1. SrMgO2 (P4/mmm): DFT (PBEsol) density 4.328 g/cm³, mean distance to the nearest neighbour 2.390 Å, mean distance from Sr to its 6 nearest neighbours 2.399 Å, mean distance from Mg to its 6 nearest neighbours 2.399 Å
2. Mg3BN3 (P6_3/m): a learned potential, quasi-harmonic to first order, on a structure that the potential relaxed and DFT didn't mean linear thermal expansion at 300 K by a learned potential 4.9 10⁻⁶/K, mean linear thermal expansion from 300 to 1000 K by a learned potential 7.1 10⁻⁶/K, mean Grüneisen parameter at 300 K by a learned potential 0.69, thermal pressure coefficient at 300 K by a learned potential 1.41 MPa/K, thermal expansion along a at 300 K by a learned potential 4.2 10⁻⁶/K, thermal expansion along b at 300 K by a learned potential 4.2 10⁻⁶/K
3. MnCrOF5 (P1), transition: Néel: r2SCAN+rVV10 fit to orders Curie-Weiss temperature by the fit to orders 464 K, magnon bandwidth by the fit to orders 242 meV, magnon speed by the fit to orders 3.6 km/s
4. K2Li(SCN)3 (Pna21): r2SCAN meta-GGA density 1.76 g/cm³, energy above competing phases 59 meV/atom, cohesive energy 4.63 eV/atom
5. matlockite-type BaIF: HSE06+D3 calculated band gap 4.81 eV
6. Cr3CoSb4 (P63/mmc): DFT (PBE) formation energy 0.05 eV per atom
7. In6WO12 (R-3), temperature: 300: Boltzmann equation in PET-MAD, on a structure that the potential relaxed and DFT didn't share of the lattice thermal conductivity that is tunnelling between modes at 300 K by the Boltzmann equation in a learned potential 22 %, share of the heat-carrying phonons' scattering that is by four-phonon collisions at 300 K by the Boltzmann equation in a learned potential 5 %, free path beyond which half of the heat is carried at 300 K by the Boltzmann equation in a learned potential 17.7 nm
8. TiNb2MoCo8 (P-4m2), +2% biaxial strain in the (100) plane: PET-OMat-S (machine-learned potential) energy relative to the unstrained cell 11.07 meV/atom, mean in-plane stress, positive in tension 6.687 GPa
9. Sc2Sn7 (Pmmn): r2SCAN meta-GGA calculated band gap 0.00 eV
10. Zn2Ni3TeO8 (R-3m): r2SCAN+U largest atomic moment 1.67 μB, magnetisation 0.00 T, lead of parallel spins over the best other order -4 meV per magnetic atom
11. orthorhombic perovskite NaNiF3: r2SCAN meta-GGA largest atomic moment 1.69 μB, magnetisation 0.00 T, lead of parallel spins over the best other order -63 meV per magnetic atom [experiment: ordered moment = 2 μB (orthorhombic, for Ni, 4.2 K); NaNiF3 (phase not stated): saturation moment per atom = 0.0118 μB (in a saturating field, 77 K, weak ferromagnetic moment of canted antiferromagnet)]
12. Sr2NiSbO6 (I4/m): r2SCAN+U density 6.17 g/cm³, energy above competing phases 37 meV/atom
13. CdI2-type HfS2, ultrathin sheet, 4 layers: optB86b-vdW cleavage energy 0.38 J/m²
14. CaAg3 (Pm-3m): PW91 (remark: doubtful: it includes the strain energy of another functional's geometry) energy of mixing from Ca and Ag in the Fm-3m structure -171.8 meV/atom
15. CaH(BH4) (C2/m): DFT (PBEsol) formation energy -0.41 eV per atom
16. PbS (Cmcm): HSE06 hybrid DFT calculated least direct gap 1.63 eV [experiment: PbS (rocksalt, Fm-3m): smallest direct gap = 0.41 eV (300 K)]
17. YNiIn2 (Cmcm): r2SCAN meta-GGA net magnetic moment 0.00 μB per atom
18. NaMnFeH7 (R3m): DFT (PBE) density 2.49 g/cm³, energy above competing phases 144 meV/atom, cohesive energy 2.49 eV/atom
19. Mg3ZnSe4 (P-43m): DFT (PBEsol) static dielectric constant 8.0
20. α-quartz SiO2 (P3_121), +3% biaxial strain in the (0001) plane: DFT (PBEsol) energy relative to the unstrained cell 4.056 meV/atom, mean in-plane stress, positive in tension 1.954 GPa
21. InAl4P3As2 (R3m), (11-20) surface, 4.0 Å film: DFT (PBE) calculated band gap 2.06 eV
22. CsCuS2 (Cmcm), temperature: 300: PET-MAD, anharmonic (SCPH), on a structure that the potential relaxed and DFT didn't lowest static frequency in the superlattice at 300 K by SCPH in a learned potential -20 cm⁻¹, static frequency of the softest mode that doubles the cell at 300 K by SCPH in a learned potential -20 cm⁻¹, anharmonicity σ, with zero-point motion, at 300 K by SCPH in a learned potential 0.29, anharmonicity σ, without zero-point motion, at 300 K by SCPH in a learned potential 0.30
23. YbF2 (Fm-3m): DFT (PBE) net magnetic moment 0.00 μB per atom
24. Mn3Si2Te6 (P-31c): r2SCAN meta-GGA formation energy -0.36 eV per atom